Computed values

U2Ni21B6 in Fm-3m by r2SCAN meta-GGA → volume of the unit cell (Z = 4) 1174 Å³, volume per atom 10.12 Å³
zinc-blende gallium(III) nitride by PET-OMAD-S (machine-learned potential) → volume of the unit cell (8 atoms) 91.08 Å³
ordered HfGe0.5Sn0.5 in R3m by DFT (PBE) → volume of the unit cell (hexagonal axes, 12 atoms) 275.9 Å³
Cl8CsH2U in P-1 by r2SCAN+rVV10 → volume of the unit cell (12 atoms) 318.7 Å³, volume per atom 26.56 Å³
MgTe4Zn3 in P-43m by HISS+SOC → volume of the unit cell 238.0 Å³, number of formula units Z 1
HfSnSi2O8 in I-4m2 by HSE06 hybrid DFT → volume of the unit cell 254.9 Å³, number of atoms in the cell 24
Ca4O8SiTi in Cmmm by PBEsol+U → volume of the unit cell (Z = 2) 320.3 Å³
KBaBi in F-43m by WC → volume of the unit cell 567.4 Å³, number of formula units Z 4, volume per atom 47.28 Å³
In2Al2S5O in C2 by DFT (PBEsol) → volume of the unit cell (20 atoms) 354.9 Å³
In3N4Sc in Pm-3m by DFT-LDA → volume of the unit cell 95.79 Å³, number of formula units Z 1, volume per atom 11.97 Å³
BrCl2FeRb in Ibam by r2SCAN meta-GGA → volume of the unit cell (Z = 4) 518.0 Å³
BiGa4P3 in I-42m by optB88-vdW → volume of the unit cell 382.5 Å³, number of atoms in the cell 16
Ag5Ge2 in R-3m by SCAN → volume of the unit cell (hexagonal axes, Z = 3) 378.0 Å³, volume per atom 18.00 Å³
AgAuCs2P2Rb2 in C2 by DFT (PBEsol) → volume of the unit cell 508.9 Å³, number of atoms in the cell 16
C2MgMnO6 in R-3 by DFT (PBEsol) → volume of the unit cell (hexagonal axes, Z = 3) 290.5 Å³
Al5CuNi4 in P4/mmm by HSE06 hybrid DFT → volume of the unit cell (Z = 1) 120.2 Å³
Nb2O5 in C2/m by DFT (PBEsol) (remark: doubtful: a label or description may not fit the structure that was computed) → volume of the unit cell (Z = 2) 245.5 Å³, volume per atom 17.53 Å³
CdZnO2 in P-6m2 by DFT (PBEsol) → volume of the unit cell 54.31 Å³, number of formula units Z 1
RbCuZrS3 in Cmcm by r2SCAN+D3 → volume of the unit cell (Z = 4) 531.1 Å³, volume per atom 22.13 Å³
BrFGe in Pmn2_1 by r2SCAN+rVV10 → volume of the unit cell (6 atoms) 129.3 Å³
PtRu2Sc3 in Cmmm by r2SCAN+rVV10 → volume of the unit cell (12 atoms) 197.4 Å³
IrAgCoCu in P3m1 by r2SCAN meta-GGA → volume of the unit cell 54.93 Å³, number of atoms in the cell 4
Dy4Sb3 in I-43d by r2SCAN meta-GGA → volume of the unit cell 768.0 Å³, number of formula units Z 4
B3N8Sc2Y3 in Pm by DFT (PBEsol) → volume of the unit cell 211.6 Å³, number of formula units Z 1